Calculated properties

CsAgCuNbTe₄ in Ama2 | r2SCAN+rVV10 | ρ_calc: 5.61 g cm⁻³ | E_compound − E_competing phases: -4 meV/atom | E_coh per atom: 3.68 eV atom⁻¹
V₂H/GaN(0001) stack | r2SCAN | specific interfacial energy: -0.15 J m-2
Cs2BaF4 in I4/mmm | PBEsol | lowest optical-branch frequency at the BZ center (negative for an imaginary mode): -64.65 cm⁻¹
Cd₃GeCl₈ in R3̄m | r2SCAN+rVV10 shifted to the HSE06 gap | E_onset (direct absorption, α = 1/μm): 4.64 eV | calculated blueshift of the absorption onset from the bandgap: 0.83 eV | E_onset (direct absorption, α = 10/μm): 4.85 eV | optical absorption coefficient for vertical transitions at a wavelength of 589 nm: 0.00 per μm | ideal solar cell efficiency for a 0.5 μm thick absorber with direct absorption only: 0.0 %
LaNi₂SnGe (lanthanum nickel tin germanide) in P4/nmm | r2SCAN | avg. Bader charge (La): 1.54 e | avg. Bader charge (Ni): -0.49 e | avg. Bader charge (Sn): -0.07 e | avg. Bader charge (Ge): -0.49 e
glassy 66Ga₂O₃·34In₂O₃ | r2SCAN+rVV10 (remark: a learned potential made the glass) | mean Born effective charge (BEC) on gallium atoms: 2.95 e | mean Born effective charge (BEC) on indium atoms: 3.25 e | mean Born effective charge (BEC) on oxygen atoms: -2.04 e
LaAuInGa in F-43m, 197Au Mössbauer spectrum | r2SCAN | quadrupole splitting (QS) at the Au site: 0.00 mm/s
Ca₃PdCu intermetallic in P2₁/m | r2SCAN | C46: -0.1 GPa
LiScAu in Cmcm, (001) surface | r2SCAN+rVV10 | surface energy per unit area: 1.23 J m-2
non-crystalline Fe₇₁B₁₈Mo₁₁ | r2SCAN (remark: a learned potential made the glass) | volumetric mass density: 7.751 g cm⁻³ | average atomic coordination: 12.21 | mean bond length: 2.515 Å | formation energy: 0.088 eV atom⁻¹
Ag₂MgAsSe₄ in I4̄ | r2SCAN+rVV10 | avg. Bader charge (Ag): 0.33 e | avg. Bader charge (Mg): 1.64 e | avg. Bader charge (As): 0.64 e | avg. Bader charge (Se): -0.74 e
LaB₂C in R3̄m | r2SCAN | reflectance dip wavelength: 420 nm | reflectivity at the dip: 34 %
Sn₂Sb₂Te₅ in P3̄m1, valence-band holes | r2SCAN with spin–orbit coupling (remark: The undoped crystal's own electrons and holes change the coefficient by 10 μV/K or more up to 10¹⁸ per cm³ at 300 K, up to 10¹⁹ at 600 K and up to 10²⁰ at 900 K, and the second set's often at heavier doping and lower temperature too. Those values hang on the gap, and on giving electrons and holes the same relaxation time. r2SCAN usually makes a gap too narrow. HSE06 gives these bands a gap of 0.15 eV) | absolute Seebeck coefficient S(T = 300 K) at doping level N = 1e+18 cm⁻³: 255 μV/K | absolute Seebeck coefficient S(T = 300 K) at doping level N = 1e+19 cm⁻³: 263 μV/K | absolute Seebeck coefficient S(T = 300 K) at doping level N = 1e+20 cm⁻³: 135 μV/K
Fe₄Co₅ intermetallic in I4/mmm, (310) facet | r2SCAN | work function Φ: 4.07 eV
AgCuCdSnSe₂S₂ in C2, 1 + 1 superlattice | SG4 (remark: doubtful: it includes the strain energy of another functional's geometry) | E_f: -0.30 eV atom⁻¹
Sr5Ti2N6 in C2/c, C on N's site, site 8f at 0.21 0.1 0.43 | r2SCAN with HSE06 band edges | (0/+) CTL above the VBM: 0.31 eV | (0/+) CTL below the CBM: 2.28 eV | (−/0) CTL above the VBM: 1.26 eV | (−/0) CTL below the CBM: 1.33 eV
FeBAs₂O₆ in C2/c, at 300 K | r2SCAN+U+rVV10 | third- to second-order force ratio F3/F2 in percent at classical thermal displacements: 14 | percentage of the inverse lifetime of heat-carrying phonons due to four-phonon collisions: 10 | percentage of κ_lat carried by phonon coherences: 10
Sc₄Pt₂AuZn intermetallic in R3̄m | r2SCAN | worst-axis resistivity scaling figure of merit ρ0 × λ: 14.4 ×10⁻¹⁶ Ω m²
LaReIn₅ intermetallic in P4/mmm | MACE-MPA-0 (machine-learned potential) | bulk modulus: 65 GPa
MnOsAl intermetallic in P4/nmm, -2% uniaxial strain along [100] | r2SCAN | lowest optical-branch frequency at the BZ center (negative for an imaginary mode): 127.9 cm⁻¹
MoS₂ (molybdenum sulfide) in P6̄m2 | HSE06 with spin–orbit coupling | intrinsic S at 900 K: -164 μV/K
CaZrBi₂ intermetallic in R3̄m, +1.2% uniaxial strain along [1-100] | HSE06 | calculated band gap: 0.00 eV
Pr₂ZnMnO₆ (praseodymium zinc manganese oxide) in C2/m | r2SCAN+U | electric field gradient Vzz at Zn: -0.98 ×10²¹ V/m² | EFG asymmetry parameter η at the Zn site: 0.25 | magnitude of the Zn quadrupole coupling constant: 2.88 MHz | Zn NQR frequency ν_NQR (highest line): 0.853 MHz | electric field gradient Vzz at Mn: -0.57 ×10²¹ V/m² | EFG asymmetry parameter η at the Mn site: 0.66
MnTiF₆ (manganese titanium fluoride) in Fm3̄m | r2SCAN | E_f: -3.43 eV atom⁻¹